Computed values

We ran r²SCAN+rVV10 on tetragonal WSi2 (001) grown on rutile IrO2 (110) and found that its ideal work of separation is 4.33 J m⁻², its shortest interfacial contact distance is 1.64 angstrom and its contact potential difference Φ(film) − Φ(substrate) is -1.38 eV.
We ran DFT-r2SCAN on stibiocolumbite (NbSbO4) and found that its largest electro-optic tensor element r_ij is 15.7 pm/V, its maximum electro-optic figure of merit n³r is 212 pm/V and its maximum electro-optic figure of merit n³r/ε (ε along the field) is 2.53 pm/V.
When P-62m Pt2Ge(11-21) on R-3m Bi2Te2Se(0001) is calculated with r²SCAN+rVV10, the shortest interfacial contact distance is 2.64 angstrom.
We ran DFT-r2SCAN on SrGe2B2O8(101) surface in #62 (2 O termination above Sr, from the bulk band edges) and found that its CBM depth below vacuum is 2.40 eV.